According to r2SCAN+U, BaCo2V2O8 [I41/acd] has a bulk modulus of 97 GPa.
At the HISS level, PtGe2 [Pnnm] (+1% isotropic strain within the (001) plane) shows a density of states within about 0.2 eV of the Fermi level of 0.267 states/eV per atom, an energy relative to the unstrained cell of 3.683 meV/atom and a mean in-plane stress, positive in tension of 3.331 GPa.
At the r2SCAN+rVV10 level, Cs2LiRuCl6 [P-3m1] shows an isochoric specific heat at 298 K of 0.399 J/(g K).
At the r2SCAN with HSE06 band edges level, a Bi interstitial in Sr2Bi2O7 [Imma] (at the chemical potentials of the host's decomposition phases) (remark: further charges may be stable) shows a formation energy with Fermi level in mid gap of 1.29 eV.
According to Boltzmann equation in PET-MAD, on a structure that the potential relaxed and DFT didn't, CuPtO2 [Pmna] (temperature: 300) has a share of the lattice thermal conductivity that is tunnelling between modes at 300 K by the Boltzmann equation in a learned potential of 0.58 %, a share of the heat-carrying phonons' scattering that is by four-phonon collisions at 300 K by the Boltzmann equation in a learned potential of 14.6 %, a free path beyond which half of the heat is carried at 300 K by the Boltzmann equation in a learned potential of 105.8 nm, a lattice thermal conductivity along a at 300 K by the Boltzmann equation in a learned potential of 31.75 W/(m K), a lattice thermal conductivity along b at 300 K by the Boltzmann equation in a learned potential of 19.35 W/(m K) and a lattice thermal conductivity along c at 300 K by the Boltzmann equation in a learned potential of 27.15 W/(m K).
At the PBEsol level, H3GaNF3 [Aem2] (+2.25% isotropic strain within the (010) plane) shows an energy relative to the unstrained cell of 1.410 meV/atom and a mean in-plane stress, positive in tension of 1.619 GPa.
According to BEEF-vdW, Ba2Zn4AlGaGe2 [Amm2] has a volume of 22.9 Å³ per atom.
At the r2SCAN shifted to the HSE06 gap level, Ca(OH)Br [P63mc] shows a refractive index at 589 nm (across c) of 1.78 and a refractive index at 589 nm (along c) of 1.79.
According to r2SCAN+rVV10, the MoS2(0001) (R3m)/SiO2(101) (P41212) interface has a work of separation of 0.42 J/m², a shortest distance across of 1.61 Å and an interface dipole of -1.88 eV.
At the r2SCAN with HSE06 band edges level, Si at the P position in RuP3 [P-1] (2i site at (0.16, 0.78, 0.34), under the growth conditions most favorable for the defect) shows a formation energy with Fermi level at valence band top (charge 0) of 1.38 eV and a formation energy with Fermi level at valence band top (charge -1) of 1.41 eV.
According to r2SCAN, LaCm3(PO4)4 [Cm] has a mean Bader basin volume (La) of 17.3 Å³, a mean Bader basin volume (Cm) of 16.5 Å³, a mean Bader basin volume (P) of 2.8 Å³ and a mean Bader basin volume (O) of 14.9 Å³.
At the r2SCAN level, Pd6InTe2 [P-62m] shows an electrons per atom (filled shells, Te 5s) of 1.7, a band centre from the Fermi level (filled shells, Te 5s) of -12.50 eV, an electrons per atom (filled shells, Te 5p) of 4.0 and a band centre from the Fermi level (filled shells, Te 5p) of -4.84 eV.